First-principles data

Sb10Te3 in R-3m by PBEsol → volume of the unit cell (hexagonal axes, 39 atoms) 1188 Å³, volume per atom 30.46 Å³
zinc-blende magnesium telluride by optB86b-vdW → volume of the unit cell (Z = 4) 270.1 Å³
CsBr2 in C2/m by CAM-B3LYP → volume of the unit cell (Z = 4) 596.4 Å³, volume per atom 49.70 Å³
monoclinic FeHMnO4 in P2 by r2SCAN+rVV10 → volume of the unit cell (14 atoms) 118.2 Å³
orthorhombic Be2SiTa3 in Pnma by r2SCAN → volume of the unit cell 327.6 Å³, number of atoms in the cell 24
rhombohedral Ba2GaPd in R3m by r2SCAN → volume of the unit cell (hexagonal axes, 12 atoms) 470.1 Å³, volume per atom 39.18 Å³
tetragonal MgSeSn4Te4 in I4mm by PBEsol → volume of the unit cell 584.2 Å³, number of atoms in the cell 20, volume per atom 29.21 Å³
Mg2SiTe4 in I-42m by r2SCAN+D4 → volume of the unit cell (Z = 2) 477.4 Å³
trigonal ordered TiS1.5Te0.5 in P3m1 by vdW-DF3-opt2 → volume of the unit cell (6 atoms) 123.9 Å³
tetragonal CoGe3La in I4mm by r2SCAN → volume of the unit cell (Z = 2) 185.7 Å³
tetragonal Ge2Ir2U in I4/mmm by PBEsol (remark: not the ground state) → volume of the unit cell (Z = 2) 170.6 Å³, volume per atom 17.06 Å³
rhombohedral GaIn2P3 in R3 by LC-ωPBE → volume of the unit cell (hexagonal axes) 817.6 Å³, number of formula units Z 6
tetragonal NV2Zr in P4/nmm by r2SCAN → volume of the unit cell (Z = 2) 104.2 Å³, volume per atom 13.02 Å³
tetragonal Hg2LiSe4Tl in I-42m by r2SCAN → volume of the unit cell (16 atoms) 454.9 Å³, volume per atom 28.43 Å³
ZnCuO2 in P4mm by rev-vdW-DF2 → volume of the unit cell 151.6 Å³, number of formula units Z 3
hexagonal Ge4Ni11Sc3 in P63/mmc by r2SCAN → volume of the unit cell 465.5 Å³, number of atoms in the cell 36
cubic Ca2GeO6Si in Fm-3m by PBEsol → volume of the unit cell 390.0 Å³, number of formula units Z 4, volume per atom 9.749 Å³
rhombohedral BrPt2Yb2 in R-3m by r2SCAN → volume of the unit cell (hexagonal axes) 384.4 Å³, number of formula units Z 3
hexagonal Br3FrMn in P63/mmc by HSE06 (remark: not the ground state) → volume of the unit cell 355.1 Å³, number of formula units Z 2
monoclinic C4InV8 in C2/m by r2SCAN → volume of the unit cell 299.8 Å³, number of formula units Z 2
tetragonal Al2WZn in I-4m2 by vdW-DF-cx → volume of the unit cell 117.3 Å³, number of formula units Z 2
tetragonal Ag3Mg4 in I4/mmm by PET-OMAD-S (machine-learned potential) → volume of the unit cell 255.9 Å³, number of atoms in the cell 14
cubic perovskite lead metastannate by LDA → volume of the unit cell (5 atoms) 65.13 Å³
monoclinic AgCu7O4 in P2/m by WC → volume of the unit cell (Z = 1) 155.7 Å³